stillwellite-type LaGeBO$_5$ (P3$_1$) by r²SCAN -> specific heat (300 K) 0.443 kJ/(kg K)